Simulation summary

formula & space group & system & measured & method & surface ionization energy [eV] \\
\hline
inverse spinel Zn$_2$SnO$_4$ & P4$_1$22, #91 & (001) surface, a half-occupied layer of Zn termination above ZnSnO$_4$, from the bulk band edges & Zn2SnO4 (Fd-3m): surface ionisation energy = 7.94 eV & hybrid DFT (HSE06) & 7.35 \\
Mn3(PO4)2 & P21/c & (10-4) surface, ending in O over O, from the bulk band edges & - & hybrid DFT (HSE06) & 7.51 \\
orthorhombic CaVO$_3$ & - & (100) surface, 8.0 Å thick layer & - & hybrid DFT (HSE06) & 5.36 \\
Cu3AsS4 & Pmn21 & (110) surface, ending in CuS over CuS and CuS, from the bulk band edges & - & DFT (r2SCAN) & 4.89 \\